Simulation summary

[r2SCAN+SOC] FeBrCl2 in Imma: magnetocrystalline anisotropy K = 0.30 MJ/m³, anisotropy energy E_ani = 0.20 meV per magnetic atom
[r2SCAN+SOC] MgCrAu6 in #123: magnetocrystalline anisotropy K = 0.48 MJ/m³, anisotropy energy E_ani = 0.41 meV per magnetic atom, μ₀H_K = 3.1 T, magnetic hardness parameter = 2.03, upper limit of the energy product = 29 kJ/m³, spin magnetization = 0.38 T
[r2SCAN+SOC] Sc2FeAl4Si2 in #139: magnetocrystalline anisotropy K = 0.013 MJ/m³, anisotropy energy E_ani = 0.012 meV per magnetic atom
[r2SCAN+SOC] V2WFe in #51: magnetocrystalline anisotropy K = 2.56 MJ/m³, anisotropy energy E_ani = 0.43 meV per magnetic atom, spin magnetization = 0.15 T
[r2SCAN+SOC] Y2FeNi3Ge4 in #115: magnetocrystalline anisotropy K = -0.39 MJ/m³, anisotropy energy E_ani = -0.39 meV per magnetic atom
[r2SCAN+SOC] C8H11FeO5 in #11: magnetocrystalline anisotropy K = 0.10 MJ/m³, anisotropy energy E_ani = 0.14 meV per magnetic atom
[r2SCAN+SOC] Zr2Mo3Cr in #166: magnetocrystalline anisotropy K = 0.25 MJ/m³, anisotropy energy E_ani = 0.17 meV per magnetic atom
[r2SCAN+SOC] VFePt3 in #15: magnetocrystalline anisotropy K = 3.71 MJ/m³, anisotropy energy E_ani = 0.83 meV per magnetic atom, μ₀H_K = 24 T, magnetic hardness parameter = 5.66, upper limit of the energy product = 29 kJ/m³, spin magnetization = 0.38 T
[r2SCAN+SOC] Mn3Cr2Te8 in #164: magnetocrystalline anisotropy K = 2.87 MJ/m³, anisotropy energy E_ani = 1.2 meV per magnetic atom, μ₀H_K = 12 T, magnetic hardness parameter = 3.23, upper limit of the energy product = 69 kJ/m³, spin magnetization = 0.59 T
[r2SCAN+SOC] NiPd2Pt2 in #166: magnetocrystalline anisotropy K = 2.85 MJ/m³, anisotropy energy E_ani = 1.3 meV per magnetic atom, μ₀H_K = 19 T, magnetic hardness parameter = 4.94, upper limit of the energy product = 29 kJ/m³, spin magnetization = 0.38 T
[r2SCAN+SOC] La2FeSi in #160: magnetocrystalline anisotropy K = -0.31 MJ/m³, anisotropy energy E_ani = -0.22 meV per magnetic atom
[r2SCAN+SOC] CaCo4Sn4Ge2 in #121: magnetocrystalline anisotropy K = 0.0046 MJ/m³, anisotropy energy E_ani = 0.0014 meV per magnetic atom